Calculated properties

We ran r2SCAN on Ag₇In₄Ga [C2/m] and found that its unscreened intraband plasma energy is 5.59 eV, its lowest unscreened intraband plasma energy over electric-field directions is 4.61 eV, its energy of the lowest-lying plasmon is 9.73 eV, its −ε_1/ε_2 at 633 nm is 0.83, its percentage of solar radiation absorbed by an opaque slab is 23 % and its daylight transmission at 10 nm thickness is 18 %. We ran r2SCAN+rVV10 on I4/mmm MoSi2(001) on I41md NbP(001) and found that its minimum interfacial distance is 2.54 Å. When MgHf3Pd4 [P4/mmm] is calculated with r2SCAN, the D(E_F) is 0.74 per eV per atom. We ran a dielectric-dependent hybrid + SOC on β-Al1.25In0.25Ga0.5O3/β-AlGaO3 on β-Al1.25In0.25Ga0.5O3(010) (remark: this method failed a lab check: barrier for holes) and found that its valence band offset E_v(β-Al₁.₂₅In₀.₂₅Ga₀.₅O₃) − E_v(β-AlGaO₃) is -0.117 eV. We ran HSE06+BSE on InGaWO6 [P-31c] (-1% uniaxial strain along [0001]) and found that its binding energy E_b of the lowest-energy direct exciton is 0.629 eV, its lowest optically allowed excitonic transition energy is 3.734 eV and its refractive index at λ = 589 nm from the Bethe–Salpeter equation is 2.387. We ran SevenNet-l3i5 (machine-learned potential) on NbWRu₂Rh₂ [Imm2] (remark: doubtful: this method may have relaxed the cell to another structure than the given one) and found that its E_f is -0.06 eV per atom. We ran HSE06 on cadmium diarsenide (CdAs₂) [Pna2₁] and found that its calculated band gap E_g is 1.60 eV. Experimentally, CdAs2 (I4122) has a band gap of 1.0 eV (approximate value, crystalline). We ran r2SCAN on Dy₄Ir₇Ge₆ [Im-3m] (remark: metallic, and in good metals electrons carry most of the heat) and found that its Wiedemann–Franz electronic thermal conductivity at 300 K is 17 W m-1 K-1, its ratio of bulk modulus to shear modulus is 1.65, its speed of sound (longitudinal) is 4.77 km s⁻¹, its shear wave velocity is 2.76 km s⁻¹, its average sound velocity is 3.07 km s⁻¹, its Debye temperature is 354 K and its amorphous limit of the lattice thermal conductivity is 0.86 W m-1 K-1. We ran r2SCAN + SOC on electron transport in BaSmCuS₃ [Cmcm] and found that its thermopower at 600 K for a doping level of 1e+18 cm⁻³ is -530 μV/K, its thermopower at 600 K for a doping level of 1e+19 cm⁻³ is -334 μV/K, its thermopower at 600 K for a doping level of 1e+20 cm⁻³ is -152 μV/K and its thermopower at 600 K for a doping level of 1e+21 cm⁻³ is -42 μV/K. When ThPt₃Si [I4mm] is calculated with r2SCAN, the Th-6d N(E_F) per eV per Th atom is 0.38, the Th-5f N(E_F) per eV per Th atom is 0.19, the Pt-5d N(E_F) per eV per Pt atom is 0.18 and the Si-3p N(E_F) per eV per Si atom is 0.31. We ran r2SCAN+rVV10 on C24H16HgMn2N4S6Sb2 [P-1] and found that its modulus of the Mn atomic spin moment with SO coupling is 4.14 Bohr magnetons. We ran r2SCAN on Ti₂PdC [R3m] and found that its CIELAB lightness L* is 72, its CIELAB red-green coordinate a* is 5, its yellowness (b*) is 2 and its C* is 5. When Sr2Pt4Zn3Sb [P-4m2] is calculated with r2SCAN, the Sb 5p orbital occupancy per atom is 3.8 and the occupied Sb 5p band center relative to the Fermi level is -3.98 eV. When the (010) face of InAlPAs [Cm] (8.2 Å film) is calculated with PBEsol, the surface ionisation energy is 5.34 eV. We ran r2SCAN on sodium pentasulfide (Na₂S₅) [Pnma] and found that its maximum phonon wavenumber is 497 cm^-1, its highest longitudinal-optic mode frequency at the Brillouin zone centre is 497 cm^-1, its arithmetic mean of the phonon frequencies is 199 cm^-1, its first-moment Debye temperature is 382 K, its maximum phonon gap is 104 cm^-1 and its zero-point energy is 37.0 meV/atom. We ran r2SCAN with HSE06 band edges on Li_In in c-indium sesquioxide (site 24d at 0.28 0 0.25, in the growth that favours it most) and found that its defect formation energy with E_F halfway between the VBM and CBM is 3.22 eV. When Ba₃MgO [Pm-3m] (+2% biaxial strain in the (001) plane, other dimensions held) is calculated with LDA, the frequency of the lowest Γ-point optical mode (negative values denote imaginary frequencies) is 46.05 cm^-1. We ran HSE06 on alpha-iron(III) phosphate and found that its E_f is -2.15 eV per atom. As measured, FePO4 (P3121) has a formation enthalpy of -1267 kJ/mol (α, 298 K). When CrCoFe₆ [I4/mmm] is calculated with PBEsol (remark: doubtful), the frequency of the lowest Γ-point optical mode (negative values denote imaginary frequencies) is 182.4 cm^-1. When La₉In₄ [I4/m] is calculated with r2SCAN, the mean Bader charge on lanthanum atoms is 0.79 e and the mean Bader charge on indium atoms is -1.76 e. When Sn₂VO₄F [P2₁/c] is calculated with r2SCAN+rVV10 (remark: the magnetic order is undecided), the maximum atomic magnetic moment μ_max is 1.53 Bohr magnetons, the μ_0M_s is 0.00 T, the magnitude of the spin polarization at the Fermi level is 74 % and the energy gain of the FM state over the most stable alternative spin configuration is 0.0 meV per magnetic atom. We ran r2SCAN on Y₂Pd₂Cu [Immm] and found that its Y-4d N(E_F) per eV per Y atom is 0.77, its Pd-4d N(E_F) per eV per Pd atom is 0.13 and its Cu-3d N(E_F) per eV per Cu atom is 0.071. When cupric fluoride (CuF₂) [Pnma] is calculated with r2SCAN+U, the EFG V_zz (Cu) is 26.1 ×10²¹ V/m², the asymmetry parameter of the electric field gradient at Cu is 0.23, the unsigned quadrupole coupling constant (QCC) of Cu is 139 MHz and the frequency of the uppermost Cu NQR line is 69.9 MHz. When TlAgMnI₄ [I-4] is calculated with r2SCAN+U+rVV10, the Néel temperature T_N is 1.2 K, the magnetic ordering temperature in the mean-field approximation is 2.4 K, the Weiss constant θ is -6.5 K, the total magnon bandwidth W_mag is 0.45 meV, the maximum spin-wave velocity is 0.30 km s⁻¹ and the slowest magnon speed is 0.09 km s⁻¹.